When α-Y2NCl3 is calculated with DFT-HSE06, the calculated band gap is 4.85 eV.
We ran DFT-HSE06 on trigonal CaBeSbH (space group P3m1, No. 156) and found that its calculated band gap is 1.87 eV.